Computed values

With phonons alone in r2SCAN, at 300 K, we obtain for tetragonal GaGe2Ru3 in P4/mmm an electron MFP at 300 K from r²SCAN of 17.4 nm.